DFT results

gold gallium sulfide (AuGaS₂) in Cc, No. 9, Mg atom occupying a Ga lattice site, under the most favorable growth conditions for the defect
functional: r2SCAN with HSE06 band edges
formation energy with Fermi level at valence band top (charge 0): 1.06 eV
formation energy with Fermi level at valence band top (charge -1): 1.13 eV